DFT results

At the r2SCAN level, NASICON-type RbSn₂P₃O₁₂ shows an ion-clamped dielectric constant of 2.78, an ionic dielectric constant ε_ion of 3.94, an optical refractive index of 1.67, a birefringence of 0.027, a sub-gap reflectivity R of 0.062 and an α_el of 21.4 Å³ per formula unit.
At the HSE06 level, Nb₃CsO₈ [Pmmn] shows a V/N of 16.8 Å^3/atom.